Simulation summary

| Compound | Space group | Method | Spin-only saturation magnetization μ₀M_s [T] |
|---|---|---|---|
| V2Co9Ga | P4/mmm | r²SCAN+SOC | 0.71 |
| NiRh7 | Fm-3m | r²SCAN+SOC | 0.36 |